SbTeCl (P3m1); r2SCAN+rVV10; electron mass m* in the basal (ab) plane: 0.15 mₑ; m_e* along c: 0.69 mₑ
BaAuNiF6 (C2); GGA-PBEsol (remark: doubtful: the cells may be in different spin or electronic states, so their differences needn't come from the stated change); magnetization M: 0.11 μB per atom